First-principles data

According to r2SCAN+rVV10, Na2TlReCl8 (P2/m, #10) has a formation energy of -1.32 eV atom⁻¹.
At the r2SCAN meta-GGA level, sodium tetrasulfide (I-42d, #122) shows a formation energy of -0.71 eV atom⁻¹. As measured, NaS2 (I-42d) has a formation enthalpy of -411.3 kJ/mol for Na2S4 (298.15 K).
According to r2SCAN meta-GGA, CuAgZnSiSe4 (I-4, #82) has a formation energy of -0.45 eV atom⁻¹.
According to r2SCAN+SOC, ordered In0.625Al0.375N (Cm, #8) (remark: doubtful: it includes the strain energy of another functional's geometry) has a formation energy of -0.59 eV atom⁻¹.
At the GGA-PBEsol level, NbWIr6 (P-6m2, #187) (1/1 superlattice) shows a formation energy of -0.50 eV atom⁻¹.
According to r2SCAN meta-GGA, SrZnIn2 (Cmcm, #63) has a formation energy of -0.45 eV atom⁻¹.
At the TM level, Mg2Be2S3Te (Pmmm) shows a formation energy of -0.74 eV atom⁻¹.
According to r2SCAN meta-GGA, NbCu2 (I4/mmm, #139) has a formation energy of 0.07 eV atom⁻¹.